| Compound | Space group | Case | Theory | Result |
|---|---|---|---|---|
| CuIr5Sc6 | Immm, No. 71 | - | DFT-r2SCAN | absorption of a small sphere in water (400 to 700 nm) 23 μm²/μm³; absorption of a small sphere in water (700 to 1350 nm) 4.0 μm²/μm³ |
| ZnMnTe2 | R3m | at 300 K | r2SCAN+rVV10 | lattice thermal conductivity (a) 9.1 W/(m K); lattice thermal conductivity (b) 9.1 W/(m K); lattice thermal conductivity (c) 8.9 W/(m K) |
| Fm-3m NaCl(100)/I-42d CuInS2(101) junction, coincidence cell 2 | - | - | r2SCAN+rVV10 | work of separation 0.226 J/m²; shortest distance across 2.64 Å; interface dipole -0.466 eV |
| ZnRu5Ta4 | P4/mmm, No. 123 | - | DFT-r2SCAN | nearest neighbours (Ta–Ru) 2.63 Å; nearest neighbours (Ru–Zn) 2.69 Å |